Computed values

Calculations on RuLa2LiO6 (R-3) with r2SCAN meta-GGA yield a unit cell volume (hexagonal axes, 30 atoms) of 362.1 Å³.

Calculations on HfTeF2 (R3m) with r2SCAN meta-GGA yield a unit cell volume (hexagonal axes) of 195.6 Å³ and a number of formula units Z of 3.

With r2SCAN meta-GGA, we obtain for AlSc2LuO6 (R3) a conventional cell volume (hexagonal axes) of 338.6 Å³ and a number of formula units Z of 3.

With r2SCAN meta-GGA, we obtain for CoSr2O2ClI (I4mm) a unit cell volume (14 atoms) of 291.2 Å³.

Calculations on Ti5Se4 (I4/m) with r2SCAN meta-GGA yield a cell volume V (Z = 2) of 328.1 Å³ and a volume per atom of 18.23 Å³.

With r2SCAN+rVV10, we obtain for Y2PbTe4 (P2/m) a unit cell volume (7 atoms) of 247.2 Å³.

Calculations on LaAs2O4I (P4/mmm) with SCAN yield a cell volume V (8 atoms) of 132.4 Å³.

Calculations on paraelectric lithium niobate with SevenNet-l3i5 (machine-learned potential) yield a unit cell volume (hexagonal axes) of 334.4 Å³ and a number of atoms in the cell of 30.

Calculations on CuPt-ordered GaInAs2 (R3m) with PET-MAD-S 1.6 (machine-learned potential) yield a cell volume (hexagonal axes, 12 atoms) of 307.9 Å³.

With HISS+SOC, we obtain for YAg5 (C2/m) a volume of the conventional unit cell of 235.5 Å³ and a number of formula units Z of 2.

Calculations on NiCs3F5 (P4/mbm) with r2SCAN meta-GGA yield a unit cell volume (18 atoms) of 397.7 Å³.

Calculations on PrLaO2Te (I4mm) with r2SCAN meta-GGA yield a cell volume (10 atoms) of 221.9 Å³ and a volume per atom of 22.19 Å³.